Simulation summary

[r2SCAN+rVV10] CsPrCdSe₃ [Cmcm, No. 63]: 11 component of the elastic stiffness tensor in Voigt notation = 60.3 GPa, 12 component of the elastic stiffness tensor in Voigt notation = 15.1 GPa, 13 component of the elastic stiffness tensor in Voigt notation = 12.5 GPa, 22 component of the elastic stiffness tensor in Voigt notation = 30.6 GPa, 23 component of the elastic stiffness tensor in Voigt notation = 9.8 GPa, 33 component of the elastic stiffness tensor in Voigt notation = 73.6 GPa
[LDA] ordered Ta₀.₅Nb₀.₅Ru [Imma, No. 74] (remark: doubtful: it includes the strain energy of another functional's geometry): energy relative to the composition-weighted average of TaRu and NbRu in their Cmmm forms = 0.058 meV/atom